Calculated properties

zinc-blende InSb in F-43m | DFT (PBE) | unit cell volume (8 atoms): 292.2 Å³